Calculated properties

tungsten hafnium selenide (WHf3Se8) (#25) by PBE+D3(BJ) → volume of the unit cell 274.6 Å³, number of formula units Z 1
cobalt nickel palladium nitride (Co2NiPdN) (#123) by DFT-r2SCAN → volume of the unit cell (Z = 1) 54.30 Å³
Sb2Se2BrCl (Cm) by rVV10 → volume of the unit cell 713.9 Å³, number of formula units Z 4
Mg-Pd-Tl compound Mg3Pd4Tl (#229) by DFT-r2SCAN → volume of the unit cell 264.0 Å³, number of formula units Z 2, volume per atom 16.50 Å³
Cd5ZnSTe5 (#156) by DFT-r2SCAN → volume of the unit cell 388.7 Å³, number of atoms in the cell 12
AcPd4Au (Cmmm) by DFT-r2SCAN → volume of the unit cell 233.6 Å³, number of atoms in the cell 12
Ru-Ni-Al compound RuNiAl4 (#166) by PET-OMat-S (machine-learned potential) → volume of the unit cell (hexagonal axes, 18 atoms) 289.4 Å³
calcium bismuth aluminum oxide (CaBiAlO4) (#107) by DFT-r2SCAN → volume of the unit cell 164.8 Å³, number of formula units Z 2, volume per atom 11.77 Å³
Ag-Al-Ga compound Ag12AlGa5 (#189) by DFT-PBEsol → volume of the unit cell (18 atoms) 292.4 Å³
thallium yttrium sulfide (TlYS2) (#166) by DFT-r2SCAN → volume of the unit cell (hexagonal axes, Z = 3) 314.6 Å³, volume per atom 26.22 Å³
Cu (#225) by DFT-PBEsol → volume of the unit cell 45.35 Å³, number of atoms in the cell 4, volume per atom 11.34 Å³
U4ReOsAl6 (P-3m1) by DFT-PBEsol → volume of the unit cell 211.6 Å³, number of formula units Z 1
KAs4O6I (#191) by vdW-DF3-opt2 → volume of the unit cell 221.3 Å³, number of atoms in the cell 12
mercury vanadium oxide (HgV2O6) (#38) by DFT-r2SCAN → volume of the unit cell 319.1 Å³, number of formula units Z 2, volume per atom 17.73 Å³
Ba-Ni-Zn compound Ba5NiZn2 (#69) by DFT-r2SCAN → volume of the unit cell (Z = 8) 2491 Å³
cesium indium gallium fluoride (Cs2InGaF6) (#1) by DFT-r2SCAN → volume of the unit cell 207.2 Å³, number of formula units Z 1
GaGeS (R-3m) by optPBE-vdW → volume of the unit cell (hexagonal axes) 422.8 Å³, number of atoms in the cell 18, volume per atom 23.49 Å³
B2 NiAl (Pm-3m) by LAK → volume of the unit cell (2 atoms) 24.19 Å³
francium rubidium vanadium telluride (FrRb2VTe4) (#121) by PET-MAD-S 1.6 (machine-learned potential) → volume of the unit cell 718.7 Å³, number of formula units Z 2
strontium tantalum oxide (SrTa4O11) (#182) by MACE-MPA-0 (machine-learned potential) → volume of the unit cell (32 atoms) 430.8 Å³, volume per atom 13.46 Å³
cobalt nickel germanide (Co2NiGe7) (#139) by DFT-r2SCAN → volume of the unit cell 589.6 Å³, number of atoms in the cell 40, volume per atom 14.74 Å³
HgCu2S2Te (#156) by DFT-r2SCAN → volume of the unit cell (12 atoms) 264.7 Å³
Na3BiAs6Se12 (#147) by PET-OMat-S (machine-learned potential) → volume of the unit cell (22 atoms) 635.1 Å³, volume per atom 28.87 Å³
MgCoSb (F-43m) by DFT-r2SCAN → volume of the unit cell 219.1 Å³, number of formula units Z 4